DFT results

With PBEsol, we obtain for WNi3 in I4/mmm (at 5 GPa) a lowest optical phonon at the zone centre (negative if imaginary) of 189.6 cm⁻¹.
With r2SCAN, we obtain for Fe₁₃Ge₃ in Pm3̄m, #221 a net moment of 2.09 μB per atom.
With r2SCAN, we obtain for SrRu₃O₉ in P2₁/m, #11 an elastic constant (C11) of 224 GPa, an elastic constant (C12) of 45.7 GPa, an elastic constant (C13) of 115 GPa, an elastic constant (C22) of 322 GPa, an elastic constant (C23) of 27.4 GPa and an elastic constant (C33) of 216 GPa.
Calculations on BaAuO₂ in C2/m, #12 (for T = 600 K) with r2SCAN yield a lattice thermal conductivity within one 100 nm grain (a) of 2.3 W/(m K), a lattice thermal conductivity within one 100 nm grain (b) of 1.1 W/(m K) and a lattice thermal conductivity within one 100 nm grain (c) of 1.1 W/(m K).
With HISS, we obtain for Cu₂AlSi₂ in P3̄m1, #164 (remark: without LO-TO splitting) a top optical phonon of 305 cm⁻¹.
With r2SCAN, we obtain for the RuIr₂ (011̄1) surface in P3̄m1, #164 (RuIr₂-terminated, with RuIr₂ beneath) a surface energy of 2.60 J/m².
Calculations on EuYF5 in C2/c with r2SCAN yield a field gradient Vzz (Eu) of 8.75 ×10²¹ V/m², a field gradient's asymmetry (Eu) of 0.38, a quadrupole coupling size (Eu) of 191 MHz, a highest NQR line (Eu) of 55.8 MHz, a field gradient Vzz (Y) of 5.43 ×10²¹ V/m² and a field gradient's asymmetry (Y) of 0.32.
Calculations on Na₃As in Fm3̄m, #225 with HSE06 yield a theoretical band gap of 0.87 eV.
With r2SCAN+rVV10, we obtain for K₂RuBr₄Cl₂ in C2/m, #12 a mean electron mass of 8.90 electron masses.
Calculations on RbIrSe2 in R3m with MGGAC yield a mean electron mass of 0.41 electron masses.
Calculations on Li₄CrOsO₆ in C2, #5 with r2SCAN+U yield a hole mass (along a) of 6.0 m_e, a hole mass (along b) of 9.2 m_e and a hole mass (normal to the ab plane) of 22 m_e.
Calculations on Ag₄(SO₄)Te in P2₁3, #198 with r2SCAN+rVV10 yield a largest acousto-optic figure of merit for longitudinal sound of 17.42 10⁻¹⁵ s³/kg, a largest Brillouin figure n⁷p²/ρv of 513.7 10⁻⁹ m² s/kg, a change of the mean refractive index with pressure of 12.06 10⁻³ per GPa and a largest stress-optic coefficient of 26.1 per TPa.